First-principles data

[r2SCAN meta-GGA] ZnSi₂O₅ (#58): magnetic moment = 0.00 μB per formula unit
[r2SCAN meta-GGA] U-Fe-Al compound U₂FeAl₂₀ (#121): magnetic moment = 0.00 μB per formula unit